Calculated properties

| Compound | Symmetry | System | Method | Remark | Result |
|---|---|---|---|---|---|
| chalcopyrite MnSnAs2 | - | - | r2SCAN | - | bulk modulus B0 56 GPa |
| K2CrWN4 | P1, no. 1 | - | r2SCAN | - | energy above the convex hull 36 meV atom⁻¹; cohesive energy 4.67 eV per atom; density 4.58 g/cm3; SOC-corrected formation energy -0.625 eV per atom |
| TiIrAl5 | P4/mmm, no. 123 | - | PBEsol | - | softest optical mode frequency at q = 0 (negative if unstable) 142.4 cm-1; ab-plane electron-phonon resistivity at 300 K 19.37 micro-ohm cm; phonon-limited resistivity along the c axis at 300 K 24.71 micro-ohm cm; electron-phonon coupling parameter 0.466; 300 K electron mean free path 7.170 nm |
| La2Au3Al4Si2 | Cmmm | - | r2SCAN | - | density of states at the Fermi level with spin-orbit coupling 0.34 per eV per atom |
| MgYNiCu | F-43m | on the lattice of MgScNiCu | HLE17 | - | total magnetic moment per atom 0.00 μB/atom |
| Mo2Co5Rh | Amm2 | +1% biaxial strain in the (010) plane | HSE06 | - | total magnetic moment per atom 0.83 μB/atom |
| orthorhombic Ba2SiO4 | Pnma | - | HSE06 | - | theoretical band-gap energy 6.43 eV |
| Ti3CuAl2 | P4/mmm | - | PBEsol | - | softest optical mode frequency at q = 0 (negative if unstable) 124.2 cm-1; ab-plane electron-phonon resistivity at 300 K 22.71 micro-ohm cm; phonon-limited resistivity along the c axis at 300 K 46.55 micro-ohm cm; electron-phonon coupling parameter 0.332; 300 K electron mean free path 5.143 nm |
| TaAl2F8 | C2/m | - | rVV10 | - | formation energy -2.81 eV per atom |
| Sr3B2S6 | C2/c, no. 15 | S_{B} defect, in the growth that favours it most | r²SCAN with HSE06 band edges | - | formation energy in the +1 charge state with the Fermi level at the valence band maximum 0.04 eV; formation energy in the 0 charge state with the Fermi level at the valence band maximum 1.14 eV; formation energy in the -1 charge state with the Fermi level at the valence band maximum 2.50 eV; formation energy in the -2 charge state with the Fermi level at the valence band maximum 5.35 eV; formation energy in the -3 charge state with the Fermi level at the valence band maximum 7.89 eV |
| AgBiSeS | P63mc, no. 186 | - | r²SCAN + spin-orbit coupling | The undoped crystal's own electrons and holes change the coefficient by 10 μV/K or more up to 10¹⁹ per cm³ at 600 K and up to 10²⁰ at 900 K, and the second set's often at heavier doping and lower temperature too. Those values, of which some even have their sign reversed, hang on the gap, and on giving electrons and holes the same relaxation time. r2SCAN usually makes a gap too narrow. HSE06 gives these bands a gap of 0.85 eV | undoped conductivity σ along lattice vector a divided by scattering time τ at 600 K 0.065 ×10¹⁸ per Ω m s; undoped conductivity σ along lattice vector a divided by scattering time τ at 900 K 0.73 ×10¹⁸ per Ω m s; c-axis electrical conductivity per relaxation time σ/τ of the undoped material at 600 K 0.0078 ×10¹⁸ per Ω m s; c-axis electrical conductivity per relaxation time σ/τ of the undoped material at 900 K 0.092 ×10¹⁸ per Ω m s |
| FrAs2Se4 | P-1 | - | r²SCAN+rVV10 | - | shortest As–Se distance 2.38 angstrom; distance between nearest selenium atoms 2.40 angstrom; shortest Fr–Se distance 3.58 angstrom |
| NiRu7 | P-6m2, no. 187 | - | mTASK | - | electronic density of states near the Fermi level (within about 0.2 eV) 1.036 states/eV per atom |
| Ga8N3As4Sb | P3m1, no. 156 | - | vdW-DF-C09 | - | electronic density of states near the Fermi level (within about 0.4 eV) 0.119 states/eV per atom |
| CuAlTiSe4 | I-4, no. 82 | - | CAM-B3LYP | - | theoretical Eg^dir 5.143 eV; median optical excitation energy 8.365 eV |
| Sc6SiTe3S2 | C2/m, no. 12 | - | r2SCAN | - | ωp 3.28 eV; rms band velocity at the Fermi level 4.36 ×10⁵ m/s; resistivity–mean free path product (ρλ) 20.6 ×10⁻¹⁶ Ω m²; lowest Drude plasma frequency 1.93 eV; ħω_p (max) 3.80 eV; resistivity scaling figure of merit ρλ for the best axis 15.4 ×10⁻¹⁶ Ω m² |
| CsTlOsCl6 | C2, no. 5 | - | r²SCAN+rVV10 | - | cell volume per atom 34.2 Å³/atom |
| zinc-blende GeSi | - | - | r2SCAN | - | strongest IR peak position 416 cm-1; integrated IR intensity (strongest peak) 3.58 km/mol; combined IR intensity of all vibrational modes 3.58 km/mol; highest polar LO phonon frequency 416 cm-1 |
| K4TlCl5 | I4/m | - | r²SCAN + spin-orbit coupling | - | spin-splitting energy ΔE (VB) 0.00 meV; valence-band spin-splitting coefficient α 0.00 eV Å; SOC-induced conduction-band spin splitting 0.00 meV; conduction-band spin-splitting coefficient α 0.00 eV Å |
| Pb2YSbO6 | C2/c, no. 15 | at 300 K | r2SCAN | - | lattice contribution to the thermal conductivity parallel to a 1.4 W/m-K; LTC along the b-axis 1.3 W/m-K; κL,c 1.5 W/m-K |
| HfNiRhPd | Pmmm, no. 47 | - | r²SCAN + spin-orbit coupling | - | orbital moment of Hf for a-axis magnetisation -0.005 Bohr magnetons; orbital moment of Ni for a-axis magnetisation 0.035 Bohr magnetons |
| W3Se4 | P63/m, no. 176 | - | GFN1-xTB (tight binding) | doubtful: it relaxed to a cell whose proportions differ from the given one's by over 8% | C33 196.1 GPa; C44 44.84 GPa; isotropic Poisson ratio (VRH) 0.250; polycrystalline longitudinal sound velocity 3.505 km/s; polycrystalline shear wave velocity 2.024 km/s; θD from the mean sound velocity 240.7 K |
| CaBiO3 | R3, no. 146 | at 600 K | r2SCAN | - | lattice thermal conductivity 2.1 W/m-K; isotopically pure lattice thermal conductivity 2.1 W/m-K; lattice thermal conductivity κL for 100 nm grains 1.7 W/m-K; lattice contribution to the thermal diffusivity 0.78 mm²/s; constant-volume volumetric heat capacity ρc_v 2.65 MJ/(m³ K); heat-capacity-weighted anharmonic linewidth-to-frequency ratio in percent 7.9 |
| IrSbTe | P213, no. 198 | - | r2SCAN | - | hole Fröhlich mass 0.31 m_0; electron effective mass in the Fröhlich model 1.0 m_0 |
| Fm-3m CaF2(110) on Fm-3m Rb2S(110) | - | - | r²SCAN+rVV10 with HSE06 band edges | - | VBO (CaF2 relative to Rb2S) -4.68 eV; CBO (CaF2 relative to Rb2S) 1.85 eV |
| ordered Ga0.5Al0.5P | P-4m2, no. 115 | at 300 K | r2SCAN | - | lattice thermal conductivity 53 W/m-K; isotopically pure lattice thermal conductivity 54 W/m-K; lattice thermal conductivity κL for 100 nm grains 18 W/m-K; lattice contribution to the thermal diffusivity 31 mm²/s; constant-volume volumetric heat capacity ρc_v 1.72 MJ/(m³ K); heat-capacity-weighted anharmonic linewidth-to-frequency ratio in percent 0.44 |
| BaSr2PtO6 | P21/c, no. 14 | - | r2SCAN | - | EFG tensor eigenvalue Vzz for Ba -12.7 ×10²¹ V/m²; quadrupole asymmetry parameter for barium 0.40; modulus of the barium nuclear quadrupole coupling e²Qq/h 72.6 MHz; position of the highest-frequency peak in the barium NQR spectrum 37.2 MHz; EFG tensor eigenvalue Vzz for Sr -6.00 ×10²¹ V/m²; quadrupole asymmetry parameter for strontium 0.98 |
| Sr2GeSe4 | Pnma, no. 62 | - | the study of doping limits (r²SCAN, against HSE06's band edges) | - | p-type dopability limit above the valence band edge 0.18 eV; CBM energy minus n-type Fermi-level pinning energy 0.59 eV |
| MgCoSi3 | Cmmm, no. 65 | - | r2SCAN | - | reflectance at 450 nm 43 %; reflectance at 550 nm 44 %; reflectance at 633 nm 48 %; reflectance at 650 nm 50 % |
| Ag4Br5F2 | C2/m, no. 12 | - | HSE06 | - | maximum magnitude of the atomic-sphere moment μ(Ag) 0.29 Bohr magnetons; maximum magnitude of the atomic-sphere moment μ(Br) 0.21 Bohr magnetons |
| fcc Ag(100)/orthorhombic As2O5(100) interface, fit 2 | - | - | r²SCAN+rVV10 with HSE06 band edges | this method failed a lab check: a barrier's change between two metals on one substrate | electron injection barrier 0.0296 eV; hole injection barrier 3.76 eV |
| LaOI/WS2 heterobilayer | - | - | r²SCAN+rVV10 with HSE06 band edges | - | CBO (LaOI relative to WS2) 1.32 eV |